Simulation summary

At the r²SCAN+rVV10 level, Ba2Ca2Sb2O [I4/mmm] shows a CBM effective mass of 0.21 m_e.

At the GGA-PBEsol level, TlInSe2O6F2 [Pm] shows a CBM effective mass of 0.67 m_e.

According to r²SCAN+D3(BJ), Mg2LaNbO6 [R3] (remark: doubtful) has a CBM effective mass of 2.77 m_e.

According to DFT-LDA, NaCd2InS4 [I-42m] has a CBM effective mass of 0.16 m_e.